DFT results

Ga5As4Sb (Imm2); DFT (PBEsol); unit-cell volume (20 atoms): 475.2 Å³; volume per atom: 23.76 Å³
O3-NaCoO2; CHGNet 0.3.0 (machine-learned potential); unit-cell volume (hexagonal axes, Z = 3): 117.9 Å³
InAlN2 (C2/m, no. 12); PET-OMAD-S (machine-learned potential); unit-cell volume: 168.2 Å³; number of formula units Z: 4
rocksalt InAs (Fm-3m, no. 225); DFT-LDA; unit-cell volume (Z = 4): 178.6 Å³; volume per atom: 22.33 Å³
Mg4La2NiAu (Amm2, no. 38); MACE-MPA-0 (machine-learned potential); unit-cell volume: 380.6 Å³; number of formula units Z: 2
TiMo3Te8 (P-6m2, no. 187); r2SCAN+rVV10; unit-cell volume (Z = 1): 314.4 Å³
HfTi2Ni9 (R3m, no. 160); r2SCAN meta-GGA; unit-cell volume (hexagonal axes): 424.8 Å³; number of atoms in the cell: 36
Al2BAs3 (P3m1, no. 156); DFT (PBE); unit-cell volume (6 atoms): 122.0 Å³; volume per atom: 20.34 Å³
TiMo3SSe7 (Cm, no. 8); r2SCAN+D3(BJ); unit-cell volume: 489.6 Å³; number of atoms in the cell: 24
AsSbSeTe2 (C2, no. 5); DFT (PBEsol); unit-cell volume: 564.3 Å³; number of formula units Z: 4; volume per atom: 28.22 Å³
LaYO3 (P3m1); SevenNet-l3i5 (machine-learned potential); unit-cell volume: 76.53 Å³; number of atoms in the cell: 5
NiAs-type ScTe; r2SCAN meta-GGA; unit-cell volume: 102.8 Å³; number of formula units Z: 2
SrCuIn2Ge (I4mm, no. 107); DFT (PBEsol); unit-cell volume: 223.6 Å³; number of atoms in the cell: 10
ZnSe; r2SCAN meta-GGA; unit-cell volume: 180.8 Å³; number of formula units Z: 4
Hg3ZnTe4 (R3m, no. 160); DFT (PBEsol); unit-cell volume (hexagonal axes): 787.4 Å³; number of formula units Z: 3
MgPd2As (Pnma, no. 62); DFT (PBEsol); unit-cell volume (Z = 4): 261.5 Å³; volume per atom: 16.34 Å³